Computed values

[DFT-HSE06] beta-gallium sesquioxide [No. 12], Ga-Mg pair (Ga_i–Mg_Ga): net spin moment (charge +2) = 0 μB, net spin moment (charge 0) = 0 μB